Crystal & Symmetry & Method & Result \\
\hline
Fe2MnPt & Fm-3m & rVV10 & unit-cell volume (16 atoms) 215.6 Å³ \\
C6H8CoO4 & P2/c, No. 13 & r2SCAN+rVV10 & unit cell volume (76 atoms) 687.0 Å³ \\
calcium difluoride & P42/mnm, No. 136 & GAM & unit cell volume (6 atoms) 98.59 Å³; volume per atom 16.43 Å³ \\
dolomite-type barium titanium borate & R-3, No. 148 & r2SCANh & volume of the conventional unit cell (hexagonal axes) 358.8 Å³; number of formula units Z 3; volume per atom 11.96 Å³ \\
Li7Nb9O18 & Cm, No. 8 & r²SCAN & cell volume 716.7 Å³; number of atoms in the cell 68; volume per atom 10.54 Å³ \\
ordered In0.75Al0.25Sb0.5As0.5 & R3m, No. 160 & PBEsol & unit cell volume (hexagonal axes) 717.0 Å³; number of atoms in the cell 24; volume per atom 29.87 Å³ \\
MgNiMn2O6 & R3, No. 146 & PBE & volume of the unit cell (hexagonal axes) 290.1 Å³; number of formula units Z 3; volume per atom 9.670 Å³ \\
Li2Fe5S8 & P1, No. 1 & r²SCAN & volume of the conventional unit cell (Z = 1) 306.8 Å³ \\
CaAg & Cmcm, No. 63 & r²SCAN & cell volume (Z = 4) 215.1 Å³ \\
NbMnPd6 & P4/mmm, No. 123 & r²SCAN & volume of the conventional unit cell (Z = 1) 120.7 Å³ \\
Co4NiPd3Si4 & I-42m, No. 121 & PET-OMat-S (machine-learned potential) & unit cell volume 314.0 Å³; number of atoms in the cell 24; volume per atom 13.08 Å³ \\
Cs2Rb2Br3I & Cmmm & PET-OMAD-S (machine-learned potential) & unit cell volume 729.3 Å³; number of formula units Z 2 \\